When Ni2CoAl3 [#65] is calculated with GGA-PBEsol, the unit cell volume (12 atoms) is 139.8 Å³ and the volume per atom is 11.65 Å³.

When Te4O4SeS3 [#8] is calculated with rev-vdW-DF2 (remark: doubtful: it relaxed to a cell whose proportions differ from the given one's by over 8%), the volume of the unit cell (Z = 2) is 448.7 Å³.

When CdHg2ZnS4 [#156] is calculated with HSE06, the unit cell volume is 195.0 Å³ and the number of formula units Z is 1.

We ran rev-vdW-DF2 on PbO [#31] and found that its conventional cell volume is 76.30 Å³, its number of formula units Z is 2 and its volume per atom is 19.08 Å³.

When Li2ZnSiO4 [#7] is calculated with r²SCAN, the unit cell volume is 162.9 Å³ and the number of atoms in the cell is 16.

When InGa3As4 [#6] is calculated with HSE06, the cell volume V is 194.2 Å³ and the number of atoms in the cell is 8.

When Ga3Al3As2PSb3 [#157] is calculated with PET-MAD-S 1.6+D3(BJ) (machine-learned potential), the unit cell volume (Z = 1) is 300.0 Å³ and the volume per atom is 25.00 Å³.

When Ba3LaLu2ScO9 [#107] is calculated with r²SCAN, the unit-cell volume is 528.0 Å³ and the number of atoms in the cell is 32.